DFT results

r2SCAN predicts that ZrZnGa₆ [Cmmm] has a nearest neighbours (Ga–Ga) of 2.48 Å, a nearest neighbours (Zn–Ga) of 2.75 Å and a nearest neighbours (Zr–Ga) of 2.79 Å. r2SCAN+rVV10 predicts that the Im3̄m Ta(111)/P6₃/mmc Ru(0001) interface has a work of separation of 5.13 J/m², a shortest distance across of 2.49 Å and a contact potential of -1.18 eV. r2SCAN+rVV10 predicts that AgSO4·H2O [P-1] has a formation energy of -1.1 eV per atom. r2SCAN+rVV10 predicts that MgIn₄Bi₃ [P1̄] has a states at the Fermi level of 0.36 per eV per atom. r2SCAN gives Ta₅Ge₃ [I4/mcm] (at 300 K) a cubic forces at classical thermal displacements percent of harmonic of 12, a four phonon percent of heat carrying phonons scattering of 7 and a tunnelling percent of conductivity of 3. HSE06 predicts that cerium(IV) silicate [I4₁/amd] has a calculated least direct gap of 3.23 eV. r2SCAN + spin-orbit coupling gives holes in half-Heusler TiRhBi (remark: The undoped crystal's own electrons and holes change the coefficient by 10 μV/K or more up to 10¹⁹ per cm³ at 900 K, and the second set's often at heavier doping and lower temperature too. Those values hang on the gap, and on giving electrons and holes the same relaxation time) a highest power factor over relaxation time (300 K) of 11 ×10¹⁰ W/(m K² s), a highest power factor over relaxation time (600 K) of 40 ×10¹⁰ W/(m K² s) and a highest power factor over relaxation time (900 K) of 75 ×10¹⁰ W/(m K² s). r2SCAN predicts that Nb4SnB2S [P-6m2] has a shear modulus of 104 GPa, a Young's modulus of 259 GPa, a Poisson ratio of 0.25, a density of 7.36 g/cm³, a hydrostatic bulk modulus of 171 GPa and a universal anisotropy index of 0.26. HSE06 gives Be on Si's site in 3C-SiC [F-43m] a transition level above valence band (0/-1) of 0.43 eV, a transition level below conduction band (0/-1) of 1.79 eV, a transition level above valence band (-1/-2) of 1.22 eV and a transition level below conduction band (-1/-2) of 1.00 eV. Experimentally, SiC (6H, P63mc) has a defect level above the valence band of 600 meV (for Be, 300 to 1000 K, acceptor, second of two levels, Hall data). Experimentally, SiC (phase not stated) has a defect level above the valence band of 0.6 eV (3e+17 carriers per cm³, for Be, 100 to 400 K, acceptor, electrical measurements) and a defect level above the valence band of 0.42 eV (for Be, Hall mobility, acceptor, one of two levels of double acceptor, simplified analysis, Hall measurements). r2SCAN gives Ag₂AlBO₄ [P2₁/c] a density of 5.76 g/cm³, an energy above competing phases of 68 meV/atom and a cohesive energy of 5.23 eV/atom. SCAN+rVV10 gives Cd2MnS3 [P63mc] (remark: not the ground state) a mean electron effective mass of 0.15 electron masses. r2SCAN+SOC gives Hf₂ZnAl [Pmmm] a calculated band gap of 0.0 eV. r2SCAN+U gives Co₂O(PO₄) [I4₁/amd] a rms displacement along one axis at 0 K (Co) of 0.039 Å, a rms displacement along one axis at 0 K (P) of 0.038 Å and a rms displacement along one axis at 0 K (O) of 0.059 Å. r2SCAN gives LaRh₅ [Imma] a permittivity at 633 nm (ε1) of -13 and a permittivity at 633 nm (ε2) of 31. r2SCAN+rVV10 predicts that CsHoCoSe₃ [Cmcm] has a highest phonon frequency of 255 cm-1, a highest longitudinal phonon frequency at gamma of 255 cm-1, a mean phonon frequency of 126 cm-1, a Debye temperature of the mean phonon frequency of 241 K, a widest phonon gap of 0 cm-1 and a zero point energy of 23.4 meV/atom. MACE-MPA-0 (machine-learned potential) gives SrCaAg2Zn2Si4 [C222] (remark: without LO-TO splitting) a highest zone-center phonon frequency of 410 cm⁻¹.